Simulation summary

Task: estimate the DD-r2SCANH result for C18H8N4O2 (C2/m, No. 12).
Answer: calculated band gap 3.97 eV